Simulation summary

When Ca2CuO3 in Immm is calculated with r²SCAN linear response, the magnon bandwidth by linear response is 486 meV, the Curie-Weiss temperature by linear response is -376 K and the magnon speed by linear response is 276.3 km/s. We ran r²SCAN linear response on potassium hexafluororhodate(IV) in P-3m1 and found that its magnon bandwidth by linear response is 5 meV, its Curie-Weiss temperature by linear response is -9 K and its magnon speed by linear response is 3.4 km/s. When VSiO3 in R-3 is calculated with r²SCAN linear response, the magnon bandwidth by linear response is 330 meV, the Curie-Weiss temperature by linear response is -1944 K, the magnon speed by linear response is 97.1 km/s and the mean-field Néel temperature by linear response is 1728 K.